Computed values

Q: What does r2SCAN give for NbVNi₂ (Imma)?
A: The cell volume (16 atoms) is 210.0 Å³.

Q: What does r²SCAN+rVV10 give for LuBiSnO6 (P2/c)?
A: The unit cell volume is 444.6 Å³, the number of formula units Z is 4 and the volume per atom is 12.35 Å³.

Q: What does HSE06+D3(BJ) give for C₈H₆Se₂ (P2₁/c)?
A: The cell volume V is 382.5 Å³, the number of atoms in the cell is 32 and the volume per atom is 11.95 Å³.

Task: estimate the r²SCAN+rVV10 result for Y₆BeC₅ (P6₃/mcm).
Answer: conventional cell volume 414.7 Å³, number of atoms in the cell 24 and volume per atom 17.28 Å³

Q: What does rev-vdW-DF2 give for InAsTe3 (Cmc21)?
A: The unit cell volume (20 atoms) is 604.6 Å³ and the volume per atom is 30.23 Å³.

Task: estimate the PBEsol result for HfW₃C₂ (P6₃/mmc).
Answer: volume of the unit cell (Z = 2) 158.1 Å³ and volume per atom 13.17 Å³

Task: estimate the r²SCAN+rVV10 result for RbKPtBi2 (Cmcm).
Answer: cell volume (Z = 4) 691.0 Å³ and volume per atom 34.55 Å³

Task: estimate the r²SCAN+rVV10 result for C₁₁H₁₁IN₄O (P1̄).
Answer: conventional cell volume (56 atoms) 581.8 Å³

Q: What does r²SCAN+rVV10 give for SrGa2Te4 (Cccm)?
A: The conventional cell volume is 918.4 Å³ and the number of atoms in the cell is 28.

Q: What does PBE give for Rb₂PbSeSO₆ (R3̄m)?
A: The unit cell volume (hexagonal axes) is 1296 Å³ and the number of formula units Z is 6.

Q: What does SevenNet-l3i5 (machine-learned potential) give for PtPdNi₂ (C2/m)?
A: The volume of the conventional unit cell is 108.1 Å³ and the number of atoms in the cell is 8.

Task: estimate the PET-OMat-S+D3(BJ) (machine-learned potential) result for CdZnS₂ (P4̄m2).
Answer: unit cell volume 88.66 Å³, number of formula units Z 1 and volume per atom 22.16 Å³

Q: What does r2SCAN give for FeCoAlB (F-43m)?
A: The volume of the conventional unit cell (Z = 4) is 149.6 Å³ and the volume per atom is 9.350 Å³.

Q: What does mBEEF give for CaCu₄Tl (F4̄3m)?
A: The volume of the unit cell is 381.8 Å³ and the number of formula units Z is 4.

Task: estimate the r²SCAN+rVV10 result for AlGeTe (P3m1).
Answer: unit cell volume (6 atoms) 164.9 Å³

Q: What does r2SCAN give for ZrVN (P4/nmm)?
A: The conventional cell volume is 76.44 Å³, the number of formula units Z is 2 and the volume per atom is 12.74 Å³.